FeGe2Zr3 [Pnma, no. 62]
functional: r2SCAN
4d-projected local density of states at the Fermi level per eV per zirconium atom: 0.55
3d-projected local density of states at the Fermi level per eV per iron atom: 0.62
4s-projected local density of states at the Fermi level per eV per germanium atom: 0.005
4p-projected local density of states at the Fermi level per eV per germanium atom: 0.12

B5CaF3O7 [Cmc21, no. 36]
functional: r2SCAN
incompressibility: 49 GPa

double perovskite BiCs2F6Na
functional: r2SCAN
Pugh ratio (K/G): 1.89
longitudinal wave speed c_L: 3.44 km/s
transverse speed of sound: 1.92 km/s
mean sound velocity v_m: 2.14 km/s
T_D: 238 K
minimum lattice thermal conductivity κ_min: 0.57 W/mK

ordered In0.75Ga0.25Te0.125Se0.875 [Cm, no. 8], atomically thin sheet, 1 layer
functional: rVV10
cleaving energy: 0.3 J/m2

La3O4 [P-3m1]
functional: r2SCAN
maximum on-site magnetic moment: 0.18 μB
saturation magnetization: 0.00 T
absolute value of the spin polarization at E_F: 0.00 %
energy change from FM to the most stable non-FM ordering: -5.7 meV per magnetic atom

IrSc3Te2Zr3 [P-62m, no. 189]
functional: r2SCAN
magnitude of the Zr quadrupole coupling constant: 21.8 MHz
highest Zr NQR frequency: 5.81 MHz
V_zz(Te): -7.90 ×10²¹ V/m²
electric field gradient asymmetry η at the tellurium nucleus: 0.00

Cu2S3Sn [Cc, no. 9], at 9 GPa
functional: PET-MAD-S 1.6 (machine-learned potential)
min. optical phonon freq. at Γ (imag. as negative): 35.18 1/cm

Ni5Sb5Ta3 [C2, no. 5]
functional: r²SCAN shifted to the HSE06 gap
calculated offset of the absorption onset above the band gap: 0.48 eV
direct absorption edge (α = 10 μm⁻¹): 1.58 eV
absorption coefficient at 589 nm from direct transitions: 42 per μm
η_max of an ideal 0.5 μm thick solar cell (direct transitions only): 17.2 %

HgP2 [P63/mmc, no. 194]
functional: HSE06+D3(BJ)
min. optical phonon freq. at Γ (imag. as negative): 16.73 1/cm

C2GeSTi4 [P-6m2, no. 187]
functional: PET-OMat-S (machine-learned potential)
min. optical phonon freq. at Γ (imag. as negative): 111.6 1/cm

BeCd4S6Zn [Cm, no. 8]
functional: r2SCAN
mass density: 4.483 g/cm3
⟨d_NN⟩: 2.316 Å
cell length a: 6.895 Å
cell length b: 11.93 Å
lattice parameter c: 6.449 Å
conventional-cell β: 90.03 deg

MnO2 [P42/m]
functional: r²SCAN+U
Bader partial charge averaged over Mn sites: 2.02 e
Bader partial charge averaged over O sites: -1.01 e